First-principles data

crystal  symmetry  functional  remark  result  experiment
YBe2(BO3)2(OH)·H2O  P1, #1  r2SCAN+rVV10  -  mass per unit volume 2.92 g/cc; E_compound − E_competing phases 36 meV/atom; cohesion energy 5.93 eV per atom  -
Cu3Si2Bi3  P2_1/c, #14  r2SCAN+rVV10  -  mass per unit volume 8.59 g/cc; E_compound − E_competing phases 95 meV/atom; cohesion energy 3.66 eV per atom; D(E_F) 0.23 per eV per atom  -
a-Al0.31Ge0.31Ti0.31Si0.07O1.85  -  r2SCAN+rVV10  a learned potential made the glass  mass density ρ_m 3.680 g/cc; modulus of elasticity 99.868 GPa; mean cation coordination number 4.637; average bond distance 1.825 Å; formation energy E_f -2.713 eV per atom  -
amorphous hafnium silicon oxynitride (Si/(Hf+Si) = 0.22, N/(N+O) = 0.5)  -  r2SCAN+rVV10  a learned potential made the glass  dens. 8.55 g/cc  -
AgMo6C  Cm, #8  DFT-r2SCAN  -  mass per unit volume 9.85 g/cc; E_compound − E_competing phases 61 meV/atom; cohesion energy 5.52 eV per atom; D(E_F) 0.54 per eV per atom  -
a-Ge0.13Te0.36Se0.51  -  r2SCAN+rVV10  a learned potential made the glass  mass density ρ_m 4.811 g/cc; modulus of elasticity 15.687 GPa; mean coordination number ⟨r⟩ 2.320; average bond distance 2.519 Å; formation energy E_f -0.016 eV per atom  -
NaGe30MoTe8Se24  R3m, #160  r2SCAN+rVV10  -  mass per unit volume 5.57 g/cc; E_compound − E_competing phases 95 meV/atom; cohesion energy 3.50 eV per atom  -
Fe2Sc3  P4_132, #213  DFT-r2SCAN  -  mass per unit volume 4.43 g/cc; E_compound − E_competing phases 177 meV/atom; cohesion energy 4.20 eV per atom; D(E_F) 1.02 per eV per atom  -
CuTmO2  R-3m, #166  DFT-r2SCAN  -  mass per unit volume 7.55 g/cc; E_compound − E_competing phases 26 meV/atom  -
Zn3Pd4Sc  R-3m, #166  DFT-r2SCAN  elastically unstable  mass per unit volume 9.35 g/cc  -
Fe2ThP2  P3_221, #154  DFT-r2SCAN  -  mass per unit volume 8.51 g/cc; E_compound − E_competing phases 96 meV/atom; cohesion energy 5.21 eV per atom; D(E_F) 0.00 per eV per atom  -
RbYSeTe  R3m  DFT-r2SCAN  -  mass per unit volume 4.647 g/cc; average nearest-neighbor distance ⟨d_NN⟩ 3.103 Å; a 4.365 Å; cell parameter along the c axis 24.75 Å; average of the 6 shortest interatomic distances from the Rb site 3.544 Å  -
TaNi2Se2S  P21/m  r2SCAN+rVV10  -  mass per unit volume 7.28 g/cc; E_compound − E_competing phases 42 meV/atom; cohesion energy 5.10 eV per atom; D(E_F) 0.61 per eV per atom  -
Pd2Rh2Sr5Ge4H5F  I-4m2, #119  DFT-r2SCAN  -  mass per unit volume 5.62 g/cc; E_compound − E_competing phases 40 meV/atom; cohesion energy 3.93 eV per atom; D(E_F) 0.28 per eV per atom  -
Gd2Re3Os  P63/mmc  DFT-r2SCAN  -  mass per unit volume 15.84 g/cc; E_compound − E_competing phases 0 meV/atom; cohesion energy 6.64 eV per atom; D(E_F) 0.89 per eV per atom  -
a-In0.5Ga0.28Zr0.22O1.61  -  r2SCAN+rVV10  a learned potential made the glass  mass density ρ_m 6.200 g/cc; modulus of elasticity 114.618 GPa; mean cation coordination number 5.558; average bond distance 2.095 Å; formation energy E_f -2.304 eV per atom  -
PbSi3C2Ge2  P-4m2, #115  DFT-r2SCAN  -  mass per unit volume 5.699 g/cc; average nearest-neighbor distance ⟨d_NN⟩ 2.184 Å; a 3.120 Å; cell parameter along the c axis 13.79 Å; average of the 8 shortest interatomic distances from the Pb site 3.194 Å  -
AlGaBe2SbAsTe2  P2_1, #4  r2SCAN+rVV10  -  mass per unit volume 4.90 g/cc; E_compound − E_competing phases 49 meV/atom; cohesion energy 3.56 eV per atom  -
amorphous Si94Ca6 oxynitride with 27% N  -  r2SCAN+rVV10  a learned potential made the glass; the cells have voids  dens. 2.43 g/cc  -
Sn2HgHf9  P6_3/mmc, #194  DFT-r2SCAN  -  mass per unit volume 13.23 g/cc; E_compound − E_competing phases 44 meV/atom; cohesion energy 5.54 eV per atom; D(E_F) 0.36 per eV per atom  -
MgSr2H6  P-3m1, #164  r2SCAN+rVV10  -  mass per unit volume 3.18 g/cc; E_compound − E_competing phases -1 meV/atom; cohesion energy 2.76 eV per atom  -
AlCu6Zr  P4/mmm, #123  DFT-r2SCAN  -  mass per unit volume 7.764 g/cc; average nearest-neighbor distance ⟨d_NN⟩ 2.566 Å; average of the 12 shortest interatomic distances from the Cu site 2.680 Å  -
Ga2Ti4S  C2/m, #12  DFT-r2SCAN  -  mass per unit volume 5.372 g/cc; average nearest-neighbor distance ⟨d_NN⟩ 2.379 Å; a 10.37 Å; lattice parameter b 3.471 Å; cell parameter along the c axis 7.422 Å; β angle of the conventional unit cell 122.8 °  -
Mn3U2Si5  P4/mnc, #128  DFT-r2SCAN  -  mass per unit volume 8.40 g/cc  density = 8.45 g/cm³ (tetragonal, directly measured, not X-ray)